- Mn2Co2PdSb2 in P-4m2: r²SCAN volume of the conventional unit cell 113.9 Å³, number of atoms in the cell 7
- chalcopyrite-type LiPN₂: r²SCAN volume of the conventional unit cell (Z = 4) 148.5 Å³, volume per atom 9.280 Å³
- RbPtGa4Ge2 in P4/mmm: r2SCAN+rVV10 volume of the conventional unit cell 159.5 Å³, number of atoms in the cell 8
- Ag₃PSe₄ in Pmn2₁: AM05 volume of the conventional unit cell 377.0 Å³, number of atoms in the cell 16
- Ga5As3Se3 in Pmm2: r2SCAN+rVV10 volume of the conventional unit cell 260.0 Å³, number of formula units Z 1
- La₂MnAs₂S in Pmmn: r²SCAN volume of the conventional unit cell 311.6 Å³, number of formula units Z 2
- Ba₂BiTaO₆ in C2/m: GGA-PBE volume of the conventional unit cell 324.9 Å³, number of atoms in the cell 20
- MgLaAu₂Zn₂ in C2/m: HISS volume of the conventional unit cell (12 atoms) 249.0 Å³
- Ag in Fm-3m: SCC-DFTB (tight binding) volume of the conventional unit cell 77.05 Å³, number of atoms in the cell 4
- Ca2Y2Se5 in R-3m: r2SCAN+rVV10 volume of the conventional unit cell (hexagonal axes) 736.3 Å³, number of formula units Z 3
- Cs₂Au₄CdS₄ in Ibam: vdW-DF-cx volume of the conventional unit cell 1176 Å³, number of formula units Z 4
- Pb₂Cd₃SeTe₄ in I4mm: MACE-MPA-0 (machine-learned potential) volume of the conventional unit cell (20 atoms) 619.3 Å³
- Sr₂ZnCuO₄ in Amm2: r²SCAN volume of the conventional unit cell (Z = 2) 217.7 Å³, volume per atom 13.60 Å³
- TiCoNiZn in I-4m2: r²SCAN volume of the conventional unit cell 96.38 Å³, number of formula units Z 2, volume per atom 12.05 Å³
- Li₃AuF₆ in R3: SevenNet-0 (machine-learned potential) volume of the conventional unit cell (hexagonal axes, 30 atoms) 341.7 Å³
- PdNiAuIn in P-1: HSE volume of the conventional unit cell (Z = 1) 62.30 Å³